Calculated properties

vdW-DF3-opt2 run on Ta2Ti3Ir [R-3m] finished: unit-cell volume (hexagonal axes) = 295.8 Å³, number of atoms in the cell = 18